{"formula": "La3V2N6", "sg": "I4/mmm", "xc": "r²SCAN", "permittivity at 633 nm (ε1)": 10, "permittivity at 633 nm (ε2)": 8.4}
{"formula": "Ca3Mg4Cu2", "sg": "C2/m", "xc": "r²SCAN", "permittivity at 633 nm (ε1)": -15, "permittivity at 633 nm (ε2)": 8.7}
{"formula": "Ag2Au7Ge2", "sg": "Immm", "xc": "r²SCAN", "permittivity at 633 nm (ε1)": -16, "permittivity at 633 nm (ε2)": 17}
{"formula": "V6Mo5Ge", "sg": "Immm", "xc": "r²SCAN", "permittivity at 633 nm (ε1)": -1.9, "permittivity at 633 nm (ε2)": 31}
{"formula": "Sc5SiTe5", "sg": "C2/m", "xc": "r2SCAN+rVV10", "permittivity at 633 nm (ε1)": 10, "permittivity at 633 nm (ε2)": 10}
{"formula": "Li3Au5", "sg": "Cmmm", "xc": "r²SCAN", "permittivity at 633 nm (ε1)": -15, "permittivity at 633 nm (ε2)": 9.0}
{"formula": "CoP2", "sg": "Pnnm", "xc": "r²SCAN", "permittivity at 633 nm (ε1)": 19, "permittivity at 633 nm (ε2)": 9.8}
{"formula": "VNiCuZn", "sg": "P4mm", "xc": "r²SCAN", "permittivity at 633 nm (ε1)": -0.69, "permittivity at 633 nm (ε2)": 20}
{"formula": "Ba2SrAu3", "sg": "P-3m1", "xc": "r²SCAN", "permittivity at 633 nm (ε1)": -3.0, "permittivity at 633 nm (ε2)": 6.7}
{"formula": "ScPd3Ga2", "sg": "P-3m1", "xc": "r²SCAN", "permittivity at 633 nm (ε1)": -3.1, "permittivity at 633 nm (ε2)": 11}
{"formula": "LaSnO", "sg": "P4/nmm", "xc": "r²SCAN", "permittivity at 633 nm (ε1)": -0.33, "permittivity at 633 nm (ε2)": 7.5}
{"formula": "La6SnBi", "sg": "P4/mmm", "xc": "r²SCAN", "permittivity at 633 nm (ε1)": -9.1, "permittivity at 633 nm (ε2)": 17}